Simulation summary

At the r²SCAN level, Li2AuIn (F-43m) shows an ωp of 7.60 eV, a √⟨v_F²⟩ of 11.3 ×10⁵ m/s and a figure of merit ρ0λ of 9.82 ×10⁻¹⁶ Ω m².

At the r²SCAN level, Hf2TaRh5 (Pbam) shows an ωp of 2.78 eV, a √⟨v_F²⟩ of 3.83 ×10⁵ m/s, a figure of merit ρ0λ of 26.7 ×10⁻¹⁶ Ω m², a minimum plasma frequency of 2.47 eV, a maximum plasma frequency of 3.14 eV and a resistivity × MFP along the best axis of 21.7 ×10⁻¹⁶ Ω m².

According to r²SCAN, hexagonal Ta2Fe3Ge (P63/mmc) has an ωp of 2.10 eV, a √⟨v_F²⟩ of 1.61 ×10⁵ m/s, a figure of merit ρ0λ of 19.7 ×10⁻¹⁶ Ω m², a minimum plasma frequency of 1.88 eV, a maximum plasma frequency of 2.49 eV and a resistivity × MFP along the best axis of 15.5 ×10⁻¹⁶ Ω m².

At the r²SCAN level, MgFeGe4 (I4/mcm) shows an ωp of 2.27 eV, a √⟨v_F²⟩ of 4.27 ×10⁵ m/s, a figure of merit ρ0λ of 48.2 ×10⁻¹⁶ Ω m², a minimum plasma frequency of 1.40 eV, a maximum plasma frequency of 3.40 eV and a resistivity × MFP along the best axis of 25.0 ×10⁻¹⁶ Ω m².

According to r²SCAN, tetragonal Ca2MnPd3Sb4 (P-4m2) has an ωp of 3.77 eV, a √⟨v_F²⟩ of 6.04 ×10⁵ m/s, a figure of merit ρ0λ of 23.8 ×10⁻¹⁶ Ω m², a minimum plasma frequency of 2.23 eV, a maximum plasma frequency of 4.34 eV and a resistivity × MFP along the best axis of 18.5 ×10⁻¹⁶ Ω m².

At the r²SCAN level, Ti6NbMo2 (P-3m1) shows an ωp of 3.71 eV, a √⟨v_F²⟩ of 3.01 ×10⁵ m/s, a figure of merit ρ0λ of 11.7 ×10⁻¹⁶ Ω m², a minimum plasma frequency of 3.39 eV, a maximum plasma frequency of 3.86 eV and a resistivity × MFP along the best axis of 10.8 ×10⁻¹⁶ Ω m².

According to r²SCAN, orthorhombic ScMoMn (Imma) has an ωp of 2.69 eV, a √⟨v_F²⟩ of 2.58 ×10⁵ m/s, a figure of merit ρ0λ of 19.6 ×10⁻¹⁶ Ω m², a minimum plasma frequency of 1.97 eV, a maximum plasma frequency of 3.64 eV and a resistivity × MFP along the best axis of 11.9 ×10⁻¹⁶ Ω m².

According to r²SCAN, monoclinic ScPd2Zn2 (C2/m) has an ωp of 4.52 eV, a √⟨v_F²⟩ of 5.77 ×10⁵ m/s, a figure of merit ρ0λ of 15.1 ×10⁻¹⁶ Ω m², a minimum plasma frequency of 3.96 eV, a maximum plasma frequency of 4.95 eV and a resistivity × MFP along the best axis of 13.2 ×10⁻¹⁶ Ω m².

At the r²SCAN level, Mn5Pd6Ge (C2/m) shows an ωp of 3.55 eV, a √⟨v_F²⟩ of 4.78 ×10⁵ m/s, a figure of merit ρ0λ of 20.3 ×10⁻¹⁶ Ω m², a minimum plasma frequency of 2.77 eV, a maximum plasma frequency of 4.73 eV and a resistivity × MFP along the best axis of 12.2 ×10⁻¹⁶ Ω m².

At the r²SCAN level, LaRh2Al9 (P6/mmm) shows an ωp of 2.27 eV, a √⟨v_F²⟩ of 3.60 ×10⁵ m/s, a figure of merit ρ0λ of 40.2 ×10⁻¹⁶ Ω m², a minimum plasma frequency of 2.26 eV, a maximum plasma frequency of 2.27 eV and a resistivity × MFP along the best axis of 38.6 ×10⁻¹⁶ Ω m².

At the r²SCAN level, Sc4Hf2Al3N3 (C2/c) shows an ωp of 3.37 eV, a √⟨v_F²⟩ of 4.38 ×10⁵ m/s, a figure of merit ρ0λ of 20.3 ×10⁻¹⁶ Ω m², a minimum plasma frequency of 1.68 eV, a maximum plasma frequency of 3.99 eV and a resistivity × MFP along the best axis of 15.0 ×10⁻¹⁶ Ω m².

According to r²SCAN, rhombohedral HfP (hafnium monophosphide) (R3m) has an ωp of 1.91 eV, a √⟨v_F²⟩ of 3.96 ×10⁵ m/s, a figure of merit ρ0λ of 55.1 ×10⁻¹⁶ Ω m², a minimum plasma frequency of 1.44 eV, a maximum plasma frequency of 2.11 eV and a resistivity × MFP along the best axis of 45.3 ×10⁻¹⁶ Ω m².

At the r²SCAN level, shandite Rh3Tl2S2 shows an ωp of 2.96 eV, a √⟨v_F²⟩ of 3.25 ×10⁵ m/s, a figure of merit ρ0λ of 19.3 ×10⁻¹⁶ Ω m², a minimum plasma frequency of 2.88 eV, a maximum plasma frequency of 3.13 eV and a resistivity × MFP along the best axis of 17.4 ×10⁻¹⁶ Ω m².

At the r²SCAN level, Mn2FePd5 (I4/mmm) shows an ωp of 3.57 eV, a √⟨v_F²⟩ of 3.61 ×10⁵ m/s, a figure of merit ρ0λ of 16.2 ×10⁻¹⁶ Ω m², a minimum plasma frequency of 3.34 eV, a maximum plasma frequency of 3.98 eV and a resistivity × MFP along the best axis of 12.7 ×10⁻¹⁶ Ω m².

According to r²SCAN, monoclinic Ba3Rh4Cu2 (C2/m) has an ωp of 2.28 eV, a √⟨v_F²⟩ of 2.80 ×10⁵ m/s, a figure of merit ρ0λ of 30.3 ×10⁻¹⁶ Ω m², a minimum plasma frequency of 1.09 eV, a maximum plasma frequency of 3.32 eV and a resistivity × MFP along the best axis of 15.4 ×10⁻¹⁶ Ω m².

At the r²SCAN+U+rVV10 level, monoclinic K2LiCu2Cl6 (C2/m) shows an ωp of 1.09 eV, a √⟨v_F²⟩ of 1.78 ×10⁵ m/s, a figure of merit ρ0λ of 74.3 ×10⁻¹⁶ Ω m², a minimum plasma frequency of 0.09 eV, a maximum plasma frequency of 1.86 eV and a resistivity × MFP along the best axis of 25.7 ×10⁻¹⁶ Ω m².